First-principles data

Compound & Space group & System & Method & Remark & Result \\
\hline
BaZrO3 (barium zirconate) & Imma, orthorhombic & point defect Bi_Zr, 1 in every 8 substituted & LDA & doubtful & net spin moment of the cell 0.000 μB; largest spin moment on one atom 0.000 μB \\
Lu2SiO5 (lutetium oxyorthosilicate) & P21/c, monoclinic & point defect Na_Lu (site 2 of 2), 1 in every 8 substituted & mBEEF & - & net spin moment of the cell 2 μB; largest spin moment on one atom 0.513 μB \\
dugganite-type Pb3Mn3P2TeO14 & - & point defect V_Pb[0], 46-atom host supercell & r2SCAN+rVV10 & not the ground state & net spin moment of the cell 28 μB; largest spin moment on one atom 4.245 μB \\
MnPdNi4 & F-43m, cubic & point defect N_i[0], 24-atom host supercell & PBEsol & doubtful & net spin moment of the cell 19.75 μB \\
Cu2MnGeSe4 & Pmn21 & neutral Ge vacancy, 32-atom cell & r2SCAN+rVV10 & - & net spin moment of the cell 16 μB; largest spin moment on one atom 4.244 μB \\
ilmenite-type zinc metastannate & - & point defect Co_Sn, 1 in every 8 substituted & BEEF-vdW & - & net spin moment of the cell 0.998 μB; largest spin moment on one atom 0.769 μB \\
Cd2HgS3 & P1, triclinic & point defect Cu_Cd (site 2 of 3), 1 in every 12 substituted & PBEsol & doubtful & net spin moment of the cell 0.321 μB; largest spin moment on one atom 0.095 μB \\
zinc silicate-V & - & point defect Bi_Si, 1 in every 4 substituted & BLYP & - & net spin moment of the cell 0.904 μB; largest spin moment on one atom 0.232 μB \\
Ba3VO5 & I4/mcm, tetragonal & point defect v_Ba[0] (10-fold site), 36-atom host supercell & r2SCAN & - & net spin moment of the cell 1.994 μB; largest spin moment on one atom 0.728 μB \\
Fe2ZrO5 & Cmcm, orthorhombic & point defect O_i[0], 48-atom host supercell & r2SCAN & - & net spin moment of the cell 0.000 μB; largest spin moment on one atom 3.992 μB \\
InAl3P3As & R3m, rhombohedral & point defect V_In[0], 32-atom host supercell & PBEsol & doubtful: the moment doesn't fit the electron count, so bands are partly filled on this k-mesh & net spin moment of the cell 0.631 μB; largest spin moment on one atom 0.265 μB \\
cubic nickel(II) oxide & - & point defect C_O, 1 in every 16 substituted & r2SCAN+rVV10 & not the ground state & net spin moment of the cell 28 μB; largest spin moment on one atom 1.695 μB \\
Cs2Au2SnS4 & Fddd, orthorhombic & point defect H_i[0], 36-atom host supercell & TASK & - & net spin moment of the cell 1 μB; largest spin moment on one atom 0.227 μB \\
OsCl4 (osmium tetrachloride) & Cmmm, orthorhombic & point defect V_Cl[0] (2-fold site), 30-atom host supercell & PBEsol & - & net spin moment of the cell 1 μB; largest spin moment on one atom 2.058 μB \\
Sc3ZnN & Imma, orthorhombic & point defect Zn_N[0], 30-atom host supercell & N12 & doubtful & net spin moment of the cell 0.129 μB; largest spin moment on one atom 0.012 μB \\
La2NiPtO6 & P21/c, monoclinic & point defect V_La[0], 40-atom host supercell & r2SCAN+rVV10 & - & net spin moment of the cell 5 μB; largest spin moment on one atom 1.507 μB \\